Calculated properties

crystal, space group, case, functional, remark, result
Co3Ge, Pm-3m, -, r2SCAN meta-GGA, -, largest atomic moment 1.68 μB; size of the spin polarisation at Fermi level 48 %; lead of parallel spins over the best other order 11 meV per magnetic atom
ordered Hf0.5Zr0.5O2, Pc, "Al–Sc defect pair (Al_{Hf}–Sc_{Hf}), modeled as an ordered alloy", r2SCAN meta-GGA, the host may rearrange around Al_Hf–Sc_Hf(+1); the host may rearrange around Al_Hf(+1), binding energy (positive if they attract) (Al_Hf(+1) + Sc_Hf(0) → Al_Hf–Sc_Hf(+1)) 0.96 eV
"melt-quenched amorphous TiO2-SiO2-Ta2O5 (37.6 mol% SiO2 and 7.5 mol% Ta2O5, balance TiO2)", -, -, r2SCAN meta-GGA, a learned potential made the glass, static dielectric constant 11.6
NbS, P-6m2, (10-10) plane strained biaxially by +1%, DFT (PBEsol), -, lowest optical phonon at the zone centre (negative if imaginary) 353.4 cm⁻¹